compound  space group  case  method  result
PrZn3As3  P6_3/mmc, No. 194  -  r²SCAN  electron density of states mass 1.1 m_e; effective density of conduction states at 300 K 2.8e+19 per cm³; distance to the next conduction band 0.03 eV; hole mass 0.39 m_e; hole density of states mass 0.64 m_e; effective density of valence states at 300 K 1.3e+19 per cm³
Ni3Sn  P63/mmc  +1.6% biaxial strain in the (10-10) plane  r²SCAN  lowest optical phonon at the zone centre (negative if imaginary) 99.88 cm⁻¹